First-principles data

tetragonal tungsten dioxide (I41/amd) by PET-OMAD-S (machine-learned potential) => volume of the conventional unit cell 129.7 Å³, number of atoms in the cell 12
cubic Hg1 Sn1 Zn2 (F-43m) by GGA-PBEsol => volume of the conventional unit cell 323.4 Å³, number of atoms in the cell 16
rhombohedral Co3 Pd2 (R-3m) by MACE-MPA-0 (machine-learned potential) => volume of the conventional unit cell (hexagonal axes) 195.1 Å³, number of formula units Z 3
HfWTi2O8 (Cmm2) by GGA-PBEsol => volume of the conventional unit cell 267.2 Å³, number of atoms in the cell 24